First-principles data

At the hybrid DFT (HSE06) level, a neutral palladium-on-rhodium antisite in Pd<sub>7</sub>Rh<sub>2</sub> in P-31m (supercell size: 27 atoms) shows a density of states within about 0.4 eV of the Fermi level of 1.241 states/eV per atom.
At the r2SCAN+SOC level, a neutral scandium-on-zinc antisite in ZnPd<sub>4</sub>Sc<sub>5</sub> in P4/mmm (supercell size: 40 atoms) shows a density of states within about 0.4 eV of the Fermi level of 0.786 states/eV per atom.
At the DFT (r2SCAN) level, cobalt on the copper site (site 1 of 2) in Y-124 (Y-124) (dopant: Co, 25%) shows a density of states within about 0.4 eV of the Fermi level of 0.245 states/eV per atom and a spin polarisation near the Fermi level of -16.74 %.
At the AM05 level, BiO2 in Fm-3m shows a density of states within about 0.4 eV of the Fermi level of 0.574 states/eV per atom.
According to OFR2, indium on the aluminum site (next to 6 Al, 2 Ir and 5 Pd) in Al<sub>4</sub>Pd<sub>3</sub>Ir in R3 (sublattice concentration 1/16) has a density of states within about 0.4 eV of the Fermi level of 0.383 states/eV per atom.
At the BEEF-vdW level, Zr4NiCu in P4/mcc shows a density of states within about 0.4 eV of the Fermi level of 1.203 states/eV per atom.
According to DFT-PBEsol, Ga<sub>2</sub>WSbO<sub>8</sub> in Cmmm (remark: doubtful: two programs disagree under PBEsol) has a density of states within about 0.4 eV of the Fermi level of 0.114 states/eV per atom.
According to hybrid DFT (HSE06), Ti<sub>2</sub>SiGe<sub>3</sub> in C222 has a density of states within about 0.4 eV of the Fermi level of 0.289 states/eV per atom.
According to r2SCAN+SOC, Mo<sub>4</sub>WGe<sub>10</sub> in Fmmm has a density of states within about 0.4 eV of the Fermi level of 0.208 states/eV per atom.
According to DFT-PBEsol, Ti<sub>2</sub>HfN<sub>3</sub> in C2/m (-0.5% (010) biaxial strain) has a density of states within about 0.4 eV of the Fermi level of 0.381 states/eV per atom, an energy relative to the unstrained cell of 1.122 meV/atom and a mean in-plane stress, positive in tension of -3.469 GPa.
At the vdW-DF level, TaNi3Ga2 in P4/mmm shows a density of states within about 0.4 eV of the Fermi level of 0.674 states/eV per atom.
According to r2SCAN+SOC, cadmium on the iridium site in IrBa<sub>2</sub>O<sub>4</sub> in I4/mmm (sublattice concentration 1/5) has a density of states within about 0.4 eV of the Fermi level of 0.416 states/eV per atom.
At the rev-vdW-DF2 level, Mo<sub>3</sub>CrW<sub>2</sub> in Amm2 shows a density of states within about 0.4 eV of the Fermi level of 0.672 states/eV per atom.
At the DFT (r2SCAN) level, PtFeNb<sub>2</sub>Ta<sub>2</sub> in Cmmm (superlattice, 2/2 stacking) shows a density of states within about 0.4 eV of the Fermi level of 0.958 states/eV per atom.
At the r2SCAN+SOC level, HfVPt2 in Imma shows a density of states within about 0.4 eV of the Fermi level of 0.738 states/eV per atom.
According to DFT-PBEsol, a neutral vacant barium site (16-fold site) in In<sub>7</sub>Au<sub>2</sub>Ba<sub>3</sub> in C2/m (supercell size: 36 atoms) has a density of states within about 0.4 eV of the Fermi level of 0.494 states/eV per atom.